Calculated properties

DFT-r2SCAN run on Ca2TiO3 [Immm] finished: total spin moment = 0.00 μB/formula unit
DFT-r2SCAN run on rhombohedral ZnCd3Ge4O12 [R-3] finished: total spin moment = 0.00 μB/formula unit
DFT-r2SCAN run on RbBa2Nb3O10 [P4/mmm] finished: total spin moment = 0.00 μB/formula unit
DFT-r2SCAN run on tetragonal AuTc2Hf3 [P4/mmm] finished: total spin moment = 0.00 μB/formula unit
optB88-vdW run on tetragonal PdMnHg [P4/nmm] (remark: not the ground state) finished: total spin moment = 3.06 μB/formula unit
DFT-r2SCAN run on orthorhombic NiCu2SiSe4 [Pmn2_1] (remark: another spin order may be lower) finished: total spin moment = 1.68 μB/formula unit
DFT-HSE06 run on PbVF6 [R-3] (remark: another spin order may be lower) finished: total spin moment = 1.00 μB/formula unit
r2SCAN+rVV10 run on cubic ThPrSbTe [F-43m] (remark: 4f moments left out) finished: total spin moment = 0.00 μB/formula unit
DFT-PBE run on trigonal Al2ZnNi3 [P-3m1] finished: total spin moment = 0.00 μB/formula unit
r2SCAN+U run on FeGaRh2O6 [Pmmn] finished: total spin moment = 0.00 μB/formula unit
DFT-r2SCAN run on hexagonal Cr4GeC2S [P-6m2] finished: total spin moment = 0.00 μB/formula unit
DFT-PBEsol run on orthorhombic CoIrCeSi2 [F222] finished: total spin moment = 0.43 μB/formula unit
DFT-r2SCAN run on SrC5 [Cmmm] finished: total spin moment = 0.00 μB/formula unit
DFT-r2SCAN run on monoclinic FeNa5S4 [P2_1/m] finished: total spin moment = 0.00 μB/formula unit
DFT-r2SCAN run on tetragonal Ir3CoMn4 [I4/mmm] (remark: another spin order may be lower) finished: total spin moment = 16.06 μB/formula unit
DFT-r2SCAN run on monoclinic W3Zr2B3 [P2/m] finished: total spin moment = 0.00 μB/formula unit
DFT (LDA) run on rhombohedral Mn2Y3Se2 [R-3m] finished: total spin moment = 0.00 μB/formula unit
DFT-r2SCAN run on TiTaB2 [Cmcm] finished: total spin moment = 0.00 μB/formula unit
PBEsol+SOC run on W3Co [Pm-3n] (remark: another spin order may be lower) finished: total spin moment = 1.20 μB/formula unit
DFT-r2SCAN run on ZrAlGe [Cmcm] finished: total spin moment = 0.00 μB/formula unit
DFT-r2SCAN run on monoclinic AlNi2Si [P2_1] finished: total spin moment = 0.00 μB/formula unit
DFT-r2SCAN run on hexagonal NiHoP [P6_3/mmc] (remark: 4f moments left out) finished: total spin moment = 0.00 μB/formula unit
DFT-r2SCAN run on tetragonal tetraberyllium boride (Be4B) [P4/nmm] finished: total spin moment = 0.00 μB/formula unit
DFT (LDA) run on tetragonal NiCoBaSb2 [I-4m2] (remark: another spin order may be lower) finished: total spin moment = 0.70 μB/formula unit